Simulation summary

## C6F6 (space group P21/c)
r2SCAN+D3(BJ) results
conventional cell volume (24 atoms): 284.7 Å³